R-3m Sb(0001) on I4/mmm PbF4(001)
functional: r2SCAN+rVV10
minimum interfacial distance: 1.93 Å
interfacial dipole shift: -4.22 eV

Pm-3m SrMg(110) on Pbcn Rh2S3(100)
functional: r2SCAN+rVV10
minimum interfacial distance: 2.37 Å
interfacial dipole shift: -2.00 eV

Cmcm ScSi(001)/P2/c InNbO4(010) stack
functional: r2SCAN+rVV10
minimum interfacial distance: 1.78 Å
interfacial dipole shift: -0.20 eV

P6_3/mmc Pr(0001)/P6_3/mmc MgMoN2(0001) stack
functional: r2SCAN+rVV10
minimum interfacial distance: 2.38 Å
interfacial dipole shift: 0.22 eV

Cmcm Pd3S(111)/Pm-3m SrZrO3(100) stack
functional: r2SCAN+rVV10
minimum interfacial distance: 2.12 Å
interfacial dipole shift: 0.98 eV

Fm-3m Ag(100) on I4/mmm Cs2HgO2(001)
functional: r2SCAN+rVV10
minimum interfacial distance: 3.54 Å
interfacial dipole shift: 1.59 eV

P-6m2 WN(10-10) on Fddd Sc2Te3(001)
functional: r2SCAN+rVV10
minimum interfacial distance: 2.33 Å
interfacial dipole shift: -0.0274 eV

P6_3/mmc Ti2GaN(0001)/R-3m Bi2Te3(0001) stack
functional: r2SCAN+rVV10
minimum interfacial distance: 2.67 Å

R-3m Sb(0001)/R3m InGaZnO4(11-20) stack
functional: r2SCAN+rVV10
minimum interfacial distance: 2.09 Å
interfacial dipole shift: -0.43 eV

I-4 Ni3P(100) on F-43m InP(110)
functional: r2SCAN+rVV10
minimum interfacial distance: 2.15 Å
interfacial dipole shift: 0.19 eV

Fm-3m Cu(110)/I4/mmm Sr4P2O(001) stack, fit 4
functional: r2SCAN+rVV10
minimum interfacial distance: 2.54 Å
interfacial dipole shift: 2.60 eV

Fm-3m ScS(100)/P4/nmm BaHfN2(001) stack
functional: r2SCAN+rVV10
minimum interfacial distance: 2.02 Å
interfacial dipole shift: 1.76 eV

I4_1md NbP(001)/I4/mmm Mn3Ga(001) stack
functional: r2SCAN+rVV10
minimum interfacial distance: 2.51 Å

Pm-3m PdCu3(111)/R-3m B6O(10-11) stack
functional: r2SCAN+rVV10
minimum interfacial distance: 1.97 Å
interfacial dipole shift: -0.851 eV

I4_1md NbAs(001)/F-43m GaN(110) stack
functional: r2SCAN+rVV10
minimum interfacial distance: 1.96 Å

P3_221 SiO2(01-11)/P6_3mc BeO(11-20) stack
functional: r2SCAN+rVV10
minimum interfacial distance: 1.48 Å

P4/mmm CoPt(001)/P4_2/nmc ZrO2(001) stack, fit 2
functional: r2SCAN+rVV10
minimum interfacial distance: 2.02 Å
interfacial dipole shift: 0.0248 eV

P4/mmm TiAlN2(001) [rock salt (100)]/Fm-3m PbSe(100) stack
functional: r2SCAN+rVV10
minimum interfacial distance: 2.81 Å

Fm-3m Cu(110)/I-42d CdSnAs2(110) stack
functional: r2SCAN+rVV10
minimum interfacial distance: 2.41 Å
interfacial dipole shift: 0.0159 eV

Pbcn W2C(010)/P4_12_12 TeO2(100) stack
functional: r2SCAN+rVV10
minimum interfacial distance: 1.87 Å
interfacial dipole shift: 0.36 eV

C2/m Ni3Sn4(100) on Fm-3m Cu(100)
functional: r2SCAN+rVV10
minimum interfacial distance: 2.39 Å

P6/mmm YB2(11-20)/P4/nmm BiOF(001) stack
functional: r2SCAN+rVV10
minimum interfacial distance: 2.19 Å

Pm-3m Pd3Sn(111)/Pnma LaGaO3(110) stack
functional: r2SCAN+rVV10
minimum interfacial distance: 2.08 Å
interfacial dipole shift: 0.59 eV

P4/nmm PrSF(001)/Fd-3m C(100) stack
functional: r2SCAN+rVV10
minimum interfacial distance: 1.77 Å